Computed values

tetragonal Ag₂Lu₂Sr₃O₅Se₂ (space group I4/mmm) by DFT-HSE06 → calculated lowest direct band-gap energy E_dir 2.187 eV
rhombohedral Ge₈S₃Se₄Te (space group R3m) by DFT-HSE06 → calculated lowest direct band-gap energy E_dir 0.942 eV
monoclinic BaSrO₄ (space group C2), cell parameters taken from SrCaO₄ by DD-RSH-CAM → calculated lowest direct band-gap energy E_dir 6.082 eV
tetragonal InScN₂ (space group I4₁/amd), +1.5% (001) biaxial strain by MGGAC → calculated lowest direct band-gap energy E_dir 2.566 eV